PET-OMat-S (machine-learned potential) run on V3Mn in #123 finished: volume of the unit cell = 50.42 Å³, number of formula units Z = 1, volume per atom = 12.60 Å³
DFT-r2SCAN run on RaIr2O6 in #162 finished: volume of the unit cell = 140.8 Å³, number of atoms in the cell = 9
DFT-r2SCAN run on Sr3Ca2O5 in #12 finished: volume of the unit cell = 316.2 Å³, number of atoms in the cell = 20, volume per atom = 15.81 Å³
r2SCAN+D3(BJ) run on Ba2GaAl in #160 finished: volume of the unit cell (hexagonal axes) = 476.6 Å³, number of atoms in the cell = 12
DFT-r2SCAN run on Sm2Bi4O9 in #18 finished: volume of the unit cell = 521.1 Å³, number of formula units Z = 2, volume per atom = 17.37 Å³
DFT-PBEsol run on Cs7LaIr6O21 in #194 finished: volume of the unit cell = 1209 Å³, number of atoms in the cell = 70
DFT-r2SCAN run on Y6CuAuAl4 in #139 finished: volume of the unit cell = 554.8 Å³, number of atoms in the cell = 24
DFT-r2SCAN run on MgCuO2 in #187 finished: volume of the unit cell = 43.30 Å³, number of atoms in the cell = 4
BEEF-vdW run on Co3Pd5 in #123 finished: volume of the unit cell (Z = 1) = 113.2 Å³, volume per atom = 14.15 Å³
DFT-PBE run on Cs2AuBr in #225 finished: volume of the unit cell = 678.7 Å³, number of formula units Z = 4
DFT-HSE06 run on TaRh2Al5 in #8 finished: volume of the unit cell = 239.1 Å³, number of atoms in the cell = 16
HSE03 run on ErFeC2 in Amm2 (remark: doubtful) finished: volume of the unit cell = 98.23 Å³, number of atoms in the cell = 8